Simulation summary

crystal & space group & method & result \\
\hline
nickel thiophosphate & R-3 & r2SCAN+rVV10 & electrons per atom (filled shells, Ni 3d) 8.5; band centre from the valence band top (filled shells, Ni 3d) -2.20 eV; electrons per atom (filled shells, P 3p) 2.9; electrons per atom (filled shells, S 3p) 4.6; band centre from the valence band top (filled shells, S 3p) -3.18 eV \\
CaIrN & P42/mmc & r²SCAN & electrons per atom (filled shells, Ir 5d) 7.7; band centre from the Fermi level (filled shells, Ir 5d) -2.66 eV; electrons per atom (filled shells, N 2p) 4.3; band centre from the Fermi level (filled shells, N 2p) -5.16 eV \\
Ti5Pd6Cu & Immm & r²SCAN & electrons per atom (filled shells, Ti 3d) 2.8; band centre from the Fermi level (filled shells, Ti 3d) -1.98 eV; electrons per atom (filled shells, Pd 4d) 9.2; band centre from the Fermi level (filled shells, Pd 4d) -3.87 eV; electrons per atom (filled shells, Cu 3d) 9.7; band centre from the Fermi level (filled shells, Cu 3d) -2.86 eV \\
Ra3ThTe7 & Imm2 & r2SCAN+rVV10 & electrons per atom (filled shells, Th 6d) 2.5; electrons per atom (filled shells, Th 5f) 0.6; band centre from the valence band top (filled shells, Th 5f) -0.92 eV; electrons per atom (filled shells, Te 5s) 1.8; band centre from the valence band top (filled shells, Te 5s) -10.10 eV; electrons per atom (filled shells, Te 5p) 4.7 \\
Ca2Ni3Ga & P63/mmc & r²SCAN & electrons per atom (filled shells, Ni 3d) 9.0; band centre from the Fermi level (filled shells, Ni 3d) -1.62 eV; electrons per atom (filled shells, Ga 4s) 1.5; band centre from the Fermi level (filled shells, Ga 4s) -6.79 eV; electrons per atom (filled shells, Ga 4p) 2.8; band centre from the Fermi level (filled shells, Ga 4p) -2.85 eV \\
Fe2RuI8 & C2/m & r2SCAN+U+rVV10 & electrons per atom (filled shells, Fe 3d) 6.1; band centre from the valence band top (filled shells, Fe 3d) -5.76 eV; electrons per atom (filled shells, Ru 4d) 7.2; band centre from the valence band top (filled shells, Ru 4d) -1.87 eV; electrons per atom (filled shells, I 5p) 5.3; band centre from the valence band top (filled shells, I 5p) -2.60 eV \\
CaSn(PO4)2 & P-3 & r²SCAN & electrons per atom (filled shells, O 2p) 5.1; band centre from the valence band top (filled shells, O 2p) -2.78 eV \\
NiRh3Al4 & P4/mmm & r²SCAN & electrons per atom (filled shells, Ni 3d) 8.9; band centre from the Fermi level (filled shells, Ni 3d) -2.50 eV; electrons per atom (filled shells, Rh 4d) 8.5; band centre from the Fermi level (filled shells, Rh 4d) -3.57 eV; electrons per atom (filled shells, Al 3p) 2.1; band centre from the Fermi level (filled shells, Al 3p) -4.77 eV \\